r2SCAN with HSE06 band edges gives C on P's site in MgBeSi2P4 [I-4] (remark: further charges may be stable) an unpaired electron number in the q = 0 state of 1 and an unpaired electron number in the q = -1 state of 0.00.
PET-MAD-S 1.6+D3(BJ) (machine-learned potential) predicts that MgZnSi2Sb3P [P1] (-1.6% uniaxial strain parallel to [001]) has a lowest ω_opt(Γ) (< 0 if imaginary) of 59.34 cm^-1.
r2SCAN+rVV10 predicts that Ba2Sr3Sb3 [P63/mcm] has a number of interstitial electrons per formula unit of 0.26.
r2SCAN+rVV10 shifted to the HSE06 gap predicts that CsAuSe2 [Cmcm] has a refractive index n (λ → ∞) of 2.29, a high-frequency dielectric constant of 5.25, a refractive index n (λ = 589 nm) of 2.65, an optical birefringence (λ → ∞) of 0.928, a double refraction for 589 nm light of 1.509 and an absorption threshold for vertical transitions at α = 1 μm⁻¹ of 2.28 eV.
r2SCAN predicts that CsRu2O8 [R-3m] has a calculated energy gap for the semiconducting spin direction of 3.00 eV.
r2SCAN predicts that La2Zn5In3 [Ibam] has a NN Zn–Zn separation of 2.53 Å, a Zn–In nearest-neighbor distance of 2.60 Å and a La–Zn nearest-neighbor distance of 3.30 Å.
r2SCAN+rVV10 gives C18H16N2PtS2 [Cc] a hole effective mass at 8° from the normal to the bc plane of 12 m0 and an effective hole mass along a direction tilted 8° from the c axis of 36 m0.
r2SCAN+U gives Ca2MgFeSi4O12 [C2] an effective electron mass in the c direction of 7.7 m0, a conduction-band effective mass along b of 12 m0 and an electron effective mass perpendicular to the bc plane of 12 m0.
HSE06 gives a Ga-on-As antisite complexed with substitutional S on the As site (Ga(As)–S(As)) in GaAs (gallium arsenide) an association energy (positive = bound) for Fermi energy at the valence band edge of -0.03 eV, an association energy (positive = bound) for Fermi energy at mid-gap of 0.57 eV, an association energy (positive = bound) for Fermi energy at the conduction band edge of 0.61 eV and an association energy (positive = bound) for neutral pair from neutral constituents of 1.30 eV.
TASK predicts that a sheet of NbS2H (two layers, parallel, S over S) has an electron affinity χ of 4.09 eV.
r2SCAN predicts that Zr2Pd2Bi [P4/mbm] has a bare Drude plasma energy of 3.35 eV, a minimum unscreened plasma energy over polarizations of 2.52 eV, a first (lowest) plasmon energy of 14.61 eV, a solar absorptance αs (opaque) of 40 %, a T_vis of a 10 nm film of 16 % and a spectral extent of optical hyperbolicity of 0.00 eV.
r2SCAN predicts that La2Rh4Sn3Ge [P-4m2] has a density of states at the Fermi energy of 0.60 per eV per atom.
PBEsol with spin–orbit coupling gives Ta2Se [P4/nmm] an a-axis resistivity at room temperature of 120 μΩ·cm and a resistivity parallel to c at room temperature of 190 μΩ·cm.
r2SCAN gives BAl2N3 [Cc] (ε_biax = -2% in the (100) plane) a mean atomic volume of 8.5 Å³ per atom.
HSE06 gives Ga3AlPAs3 [Pmm2] a calculated band gap Eg of 1.90 eV.
r2SCAN+rVV10 and r2SCAN predicts that RbSmTe2 [R-3m] has an averaged LO-phonon energy ELO of 19 meV.
HSE06 gives MgCN2 (magnesium cyanamide) [I-42d] (remark: doubtful: it includes the strain energy of another functional's geometry) a ΔHf of -0.58 eV/atom. As measured, MgCN2 (R-3m) has a formation enthalpy of -61 kcal/mol (298 K).
linear response in r2SCAN gives MgZr2Ga2 [P4/mbm] an electron-phonon mass enhancement parameter λ of 0.27.
HSE06 predicts that Cs2PdF3Br [Amm2] has a ΔHf of -2.10 eV/atom.
r2SCAN gives La2Ni4Ge3Sb [P-4m2] an average QTAIM charge of La of 1.54 e, an average QTAIM charge of Ni of -0.42 e, an average QTAIM charge of Ge of -0.42 e and an average QTAIM charge of Sb of -0.16 e.
r2SCAN gives Ti3MnRu2Al3 [P-62m] an abs(CQ) for Mn of 49.0 MHz, a highest-frequency Mn NQR line of 14.7 MHz, a main component Vzz of the EFG tensor at Ru of 0.46 ×10²¹ V/m², a ηQ(Ru) of 0.00, an abs(CQ) for Ru of 5.12 MHz and a highest-frequency Ru NQR line of 1.54 MHz.
r2SCAN predicts that CeCuS2 [P21/c] has a single-crystal elastic constant C11 of 102 GPa, a single-crystal elastic constant C12 of 55.0 GPa, a single-crystal elastic constant C13 of 47.7 GPa, a single-crystal elastic constant C22 of 150 GPa, a single-crystal elastic constant C23 of 45.0 GPa and a single-crystal elastic constant C33 of 123 GPa.
r2SCAN gives Ag2TcF6 [P42/mnm] an effective density of states for holes at room temperature of 4.2e+20 per cm³, a splitting between the top valence band and the next same-spin band of 0.00 eV and an energy offset to the valence-band maximum of the other spin channel of 0.32 eV.
r2SCAN gives MgHfZn3 [Cmcm] a main component Vzz of the EFG tensor at Mg of -0.34 ×10²¹ V/m², a ηQ(Mg) of 0.51, an abs(CQ) for Mg of 1.63 MHz, a highest-frequency Mg NQR line of 0.466 MHz, a main component Vzz of the EFG tensor at Hf of -30.2 ×10²¹ V/m² and a ηQ(Hf) of 0.10.
DD-RSH-CAM gives substitutional Ca on the Y site (Ca(Y)) in orthorhombic yttrium fluoride (remark: further charges may be stable) a zero-phonon line for electron capture in charge state 0 of 10.18 eV, a structural relaxation energy after a defect of charge 0 captures an electron of 2.11 eV, an average phonon energy ⟨ħω⟩ for electron trapping at a defect of charge 0 of 40 meV, a lower limit on the Huang–Rhys factor for electron capture by a center of charge 0 of 52.2, a classical electron capture barrier ΔEb (initial charge 0) of 7.73 eV and an emission peak energy for radiative electron capture in charge state 0 of 8.07 eV.
r2SCAN gives Y3Pd3Ga [C2/m] a worst-axis ρ0λ of 35.8 ×10⁻¹⁶ Ω m².
r2SCAN predicts that SrZnSbF [P4/nmm] has a ratio of bulk to shear moduli (K/G) of 2.75, a vl of 3.69 km s⁻¹, a speed of sound (transverse waves) of 1.83 km s⁻¹, an average sound velocity of 2.05 km s⁻¹, a Debye temperature (ΘD) of 218 K and a lower limit of lattice thermal conductivity of 0.52 W m⁻¹ K⁻¹.
r2SCAN predicts that Ti2PdCu [P4/mmm] (remark: metallic, and in good metals electrons carry most of the heat) has a ratio of bulk to shear moduli (K/G) of 2.72, a vl of 5.41 km s⁻¹, a speed of sound (transverse waves) of 2.69 km s⁻¹, an average sound velocity of 3.02 km s⁻¹, a Debye temperature (ΘD) of 366 K and a lower limit of lattice thermal conductivity of 1.0 W m⁻¹ K⁻¹.
r2SCAN predicts that V6Mn5Ir [Immm] has a worst-axis ρ0λ of 15.4 ×10⁻¹⁶ Ω m² and a charge-current spin polarization Pj of 69 %.
r2SCAN predicts that SrCa3Ge2 [Pmc21] has an average electronic contribution to the dielectric constant of 12.60.
r2SCAN+rVV10 predicts that TiAl(101)/BaF2(111) has a film–substrate separation of 1.99 Å.
r2SCAN+rVV10 shifted to the HSE06 gap predicts that BaLaInS4 [P21/m] has a calculated onset–gap separation (E_onset − E_gap) of 1.04 eV, an absorption threshold for vertical transitions at α = 10 μm⁻¹ of 3.83 eV, a direct-transition absorption coefficient α(589 nm) of 0.00 per μm and an ideal solar cell efficiency for a 0.5 μm thick absorber with direct absorption only of 1.5 %.